Computed values

When Ge2Sn3 in R3m (+1.5% biaxial strain in the (0001) plane) is calculated with DFT-PBEsol, the lowest zone-center optical phonon frequency (negative if imaginary) is 28.56 1/cm.
When Ti2NbV2Fe in C2/m is calculated with DFT (r2SCAN), the lowest zone-center optical phonon frequency (negative if imaginary) is 126.1 1/cm.
We ran SevenNet-0 (machine-learned potential) on cubic Ti2NbPt in Fm-3m and found that its lowest zone-center optical phonon frequency (negative if imaginary) is 88.96 1/cm.
When rhombohedral In3AlP4 in R3m is calculated with hybrid DFT (HSE06), the lowest zone-center optical phonon frequency (negative if imaginary) is 48.51 1/cm.
We ran DFT-PBEsol on Pt2GaSi in P4/mmm and found that its lowest zone-center optical phonon frequency (negative if imaginary) is 39.00 1/cm.
When tetragonal KRbO in P4/nmm is calculated with hybrid DFT (HSE06), the lowest zone-center optical phonon frequency (negative if imaginary) is -51.07 1/cm.
When tetragonal TiVGe in P4/nmm is calculated with PET-MAD-S 1.6 (machine-learned potential), the lowest zone-center optical phonon frequency (negative if imaginary) is 119.3 1/cm.
We ran DFT (r2SCAN) on WSnO4 in Pnna (+2.25% biaxial strain in the (100) plane, other dimensions held) and found that its lowest zone-center optical phonon frequency (negative if imaginary) is -47.96 1/cm.
When PbSiGe2 in Pmm2 is calculated with hybrid DFT (HSE06), the lowest zone-center optical phonon frequency (negative if imaginary) is 59.56 1/cm.
We ran DFT-PBEsol on rhombohedral BaSrNCl in R3m and found that its lowest zone-center optical phonon frequency (negative if imaginary) is 80.67 1/cm, its κl,avg (300 K) is 1.987 W m-1 K-1, its lattice contribution to the thermal conductivity normal to the c axis at room temperature is 2.406 W m-1 K-1, its c-axis component of the lattice thermal conductivity tensor at room temperature is 1.150 W m-1 K-1 and its direction-averaged lattice contribution to the thermal conductivity at room temperature with every element isotopically pure is 1.996 W m-1 K-1.
When FeRh2In in P4/mmm is calculated with N12, the lowest zone-center optical phonon frequency (negative if imaginary) is 136.6 1/cm.
We ran SevenNet-0 (machine-learned potential) on hexagonal Y3Pt2Ni3 in P-62m and found that its lowest zone-center optical phonon frequency (negative if imaginary) is 56.54 1/cm.